Compound; Space group; Functional; Remark; Energy of mixing from Cu2ZnGeTe4 and Cu2ZnGeS4 in the I-42m structure [meV/atom]
Cu2ZnGeTe3S; Cm; HISS; doubtful: it includes the strain energy of another functional's geometry; 30.87